Computed values

| crystal | space group | method | result |
|---|---|---|---|
| Rb2Pu2ZrS6 | C2/m | r2SCAN+rVV10 | electrons per atom (filled shells, Rb 4p) 6.0; band centre from the valence band top (filled shells, Rb 4p) -11.40 eV; electrons per atom (filled shells, Pu 6d) 2.0; electrons per atom (filled shells, Pu 5f) 5.3; band centre from the valence band top (filled shells, Pu 5f) -0.59 eV; electrons per atom (filled shells, Zr 4d) 2.5 |
| Hf4Ru3Rh | Pmmm | r2SCAN | electrons per atom (filled shells, Hf 5d) 2.8; band centre from the Fermi level (filled shells, Hf 5d) -3.35 eV; electrons per atom (filled shells, Ru 4d) 7.4; band centre from the Fermi level (filled shells, Ru 4d) -3.11 eV; electrons per atom (filled shells, Rh 4d) 8.3; band centre from the Fermi level (filled shells, Rh 4d) -3.67 eV |
| Tl2Pu2Br7 | Cmmm | r2SCAN+U | electrons per atom (filled shells, Tl 6s) 1.9; band centre from the Fermi level (filled shells, Tl 6s) -6.20 eV; electrons per atom (filled shells, Tl 6p) 0.7; electrons per atom (filled shells, Pu 6d) 1.5; electrons per atom (filled shells, Pu 5f) 5.6; band centre from the Fermi level (filled shells, Pu 5f) -1.38 eV |
| CuMg30FeO32 | P4/mmm | r2SCAN+U | electrons per atom (filled shells, Cu 3d) 9.3; band centre from the valence band top (filled shells, Cu 3d) -3.18 eV; electrons per atom (filled shells, Fe 3d) 6.2; band centre from the valence band top (filled shells, Fe 3d) -3.35 eV; electrons per atom (filled shells, O 2p) 5.5; band centre from the valence band top (filled shells, O 2p) -4.05 eV |